formula & symmetry & functional & remark & result \\
\hline
CrRuSb$_{4}$ & P2/m & r2SCAN+rVV10 & - & total spin moment 0.00 μB per formula unit \\
CrF$_{5}$ & Pbcm & r2SCAN+U+rVV10 & - & magnetic moment 0.00 μB/formula unit \\
CsErFeSe3 & Cmcm & DFT-r2SCAN & 4f moments left out & magnetic moment 0.00 μB per formula unit \\
LiBF4 & P4/n & r2SCAN+rVV10 & - & total spin moment 0.00 μB/formula unit \\
DyNiIn2 & Cmcm & DFT-r2SCAN & another spin order may be lower & magnetic moment 4.96 μB/formula unit \\
AlRuSc & P$\bar{6}$m2 & DFT-r2SCAN & - & magnetic moment 0.00 μB/formula unit \\
Y5ZrN6 & C2/m & DFT-r2SCAN & - & magnetic moment per formula unit 0.00 μB \\
Fe$_{3}$Pb$_{2}$ & R$\bar{3}$m & DFT-r2SCAN & - & net magnetic moment 7.32 μB/formula unit \\
Pb$_{6}$Se$_{5}$ & C2/m & r2SCAN+rVV10 & - & total magnetic moment 0.00 μB per formula unit \\
Bi$_{2}$O$_{3}$ & Ia$\bar{3}$ & DFT-r2SCAN & - & magnetic moment per formula unit 0.00 μB \\
Ni2VTeO6 & R3 & PBE+U & another spin order may be lower & total magnetic moment 1.05 μB per formula unit \\
Cl$_{8}$FeHg$_{2}$K & P$\bar{1}$ & r2SCAN+U+rVV10 & - & total spin moment 0.00 μB per formula unit \\
defect chalcopyrite CdIn$_{2}$Te$_{4}$ & - & DFT-r2SCAN & - & magnetic moment per formula unit 0.00 μB \\
Ca4C3 & R-3 & DFT-r2SCAN & - & magnetic moment 0.00 μB/formula unit \\
Ge$_{2}$NiRh & Pmc2$_{1}$ & DFT-r2SCAN & - & net moment per formula unit 0.00 μB \\
Al$_{5}$Fe$_{2}$Ga$_{3}$ & Pc & DFT-r2SCAN & - & net moment m per formula unit 0.00 μB \\
Na$_{2}$S & P4$_{2}$/mnm & DFT-r2SCAN & - & magnetic moment 0.00 μB/formula unit \\
NaBaInP2 & I-4m2 & HSEsol & - & magnetic moment per formula unit 0.00 μB \\
Sr2FeRuO6 & Fm-3m & LDA+SOC & other calculations of this phase find no net moment & total spin moment 5.79 μB/formula unit \\
AlCoNi & P3m1 & DFT (LDA) & another spin order may be lower & magnetic moment 1.65 μB/formula unit \\
AlCCl$_{2}$NS & Pmc2$_{1}$ & r2SCAN+rVV10 & - & magnetic moment 0.00 μB per formula unit \\
Ca2MnI6 & R-3 & DD-RSH-CAM & other calculations of this phase find no net moment & total spin moment 5.00 μB/formula unit \\
F$_{9}$KO$_{2}$Tc$_{2}$ & P2/c & r2SCAN+rVV10 & - & magnetic moment 2.00 μB/formula unit \\
AlGa$_{4}$Ni & I4/mcm & DFT-PBE & - & total spin moment per formula unit 0.00 μB \\
Mg$_{3}$S$_{4}$Zn & Pmn2$_{1}$ & r2SCANh & - & total spin moment 0.00 μB/formula unit \\
BaO$_{2}$V & R$\bar{3}$m & HSEsol & not the ground state & magnetic moment per formula unit 3.0 μB \\
Ge$_{2}$MnO$_{9}$Sr$_{3}$ & C2/c & DFT-r2SCAN & another spin order may be lower & net magnetic moment 3.0 μB per formula unit \\
Co$_{4}$FeGa & C2/m & DFT-r2SCAN & - & magnetic moment 9.86 μB per formula unit \\
NiB2SiO6 & R-3 & DFT-r2SCAN & - & net magnetic moment 2.0 μB per formula unit \\
Co2Ga4O9 & C2/m & r2SCAN+U & - & total magnetic moment per formula unit 0.00 μB \\
Ni3RuSb3 & P6122 & r2SCAN+rVV10 & - & net moment per formula unit 0.00 μB \\
MoNbSe$_{3}$Te & P3m1 & rev-vdW-DF2 & doubtful & magnetic moment 0.15 μB per formula unit \\